Calculations on electrons as charge carriers in Ba$_3$YScS$_6$ (space group R$\bar{3}$c, No. 167) with r2SCAN + SOC yield a Seebeck coefficient (1e+18 cm⁻³ doping, 600 K) of -707 μV/K, a Seebeck coefficient (1e+19 cm⁻³ doping, 600 K) of -509 μV/K, a Seebeck coefficient (1e+20 cm⁻³ doping, 600 K) of -309 μV/K and a Seebeck coefficient (1e+21 cm⁻³ doping, 600 K) of -99 μV/K.